With r2SCAN+rVV10, we obtain for GaScAg2Se4 (I-4) a second-order elastic constant C16 of -0.3 GPa.
With DFT (r2SCAN), we obtain for GaMnSi (I4/mmm) an average imaginary part of the interband relative permittivity (800–2500 nm) of 13.
Calculations on La2CuInS5 (Cmc21) (at 300 K) with DFT (r2SCAN) yield a force from third-order IFCs as % of that from second-order IFCs at classical thermal displacements of 19, a percentage of the inverse lifetime of heat-carrying phonons due to four-phonon collisions of 8 and a percent of lattice heat conduction due to interband phonon tunneling of 13.
With DFT (r2SCAN), we obtain for the (10-3) facet of Nb8Ta7HfC16 (P-1) a surface energy of 1.66 J m-2.
Calculations on MnAg2Se3S (P2_1/m) with r2SCAN+rVV10 yield a formation enthalpy of -0.25 eV/atom.
Calculations on Y4Se3 (R-3m) with r2SCAN+rVV10 yield a reflectivity at 450 nm of 25 %, a reflectivity at 550 nm of 61 %, a reflectivity at 633 nm of 66 % and a reflectivity at 650 nm of 67 %.
With r2SCAN+U+rVV10, we obtain for Mn3GeBr8 (R-3m) a bulk modulus K of 21 GPa.
Calculations on C13H13ClN2O3 (P21) with r2SCAN+rVV10 yield a m_e*[010] of 2.2 m0 and a m_e*[100] of 4.0 m0.
Calculations on Li3PSe4 (Pmn21) (at 3 GPa) with DFT (r2SCAN) yield a longest P–X distance (X = first-shell neighbor) of 2.199 angstrom and a volumetric strain of -8.481 %.
Calculations on SnZnZr4 (P4/mcc) with DFT (r2SCAN) yield a reflectivity at 450 nm of 46 %, a reflectivity at 550 nm of 52 %, a reflectivity at 633 nm of 51 % and a reflectivity at 650 nm of 50 %.
With r2SCAN+rVV10, we obtain for AmFrTe2 (R-3m) an Am-6d N(E_F) per eV per Am atom of 0.10, an Am-5f N(E_F) per eV per Am atom of 1.94, a Te-5s N(E_F) per eV per Te atom of 0.005 and a Te-5p N(E_F) per eV per Te atom of 0.46.
Calculations on Cr4InLiS8 (F-43m) with DFT (r2SCAN) (remark: without scattering by spins) yield a r2SCAN phonon thermal conductivity in the a direction at 300 K from Boltzmann transport theory of 15.23 W/mK, a lattice thermal conductivity along the b axis at 300 K (BTE, r2SCAN) of 15.23 W/mK, a c-axis phonon thermal conductivity κ_ph at T = 300 K (Boltzmann transport equation, r²SCAN meta-GGA) of 15.23 W/mK, a directionally averaged lattice thermal conductivity κ_l at 300 K for a monoisotopic composition (Peierls–Boltzmann equation, r2SCAN) of 15.40 W/mK and a r2SCAN Boltzmann-transport lattice thermal conductivity κ_l along the best-conducting direction at 300 K of 15.23 W/mK.
Calculations on the (100) surface of Ho3Pt (Pnma) (ending in Ho over Pt) with DFT (r2SCAN) yield a work function of 3.23 eV.
Calculations on the potassium niobate–KSb0.5Ta0.5O3 heterointerface (substrate: SrTiO3(001)) with a dielectric-dependent hybrid + spin-orbit coupling yield a valence band step from KSb0.5Ta0.5O3 to KNbO3 of 0.560 eV, a theoretical band gap of KNbO3 of 2.983 eV and a theoretical band gap of KSb0.5Ta0.5O3 of 5.484 eV.
With DFT (r2SCAN), we obtain for a random alloy of V0.033Be0.967Te (F-43m) a heat of mixing of 11.7 meV atom⁻¹, a regular-solution interaction parameter of 0.725 eV per shared site, a net magnetic spin moment μ_spin of 0.05 μB/atom, a density of 5.00 g/cm3 and a (V − V_Vegard)/V_Vegard of 0.2 %.
With DFT (r2SCAN), we obtain for the 99Ru Mössbauer spectrum of RuCo2ZrB (P4/mmm) a Ru Mössbauer isomer shift with respect to ruthenium metal of -0.12 mm/s, a signed quadrupole coupling constant (QCC) of Ru of -0.70 mm/s, a principal EFG component V_zz at the Ru site of -8.97 ×10²¹ V/m² and an EFG asymmetry (Ru) of 0.00.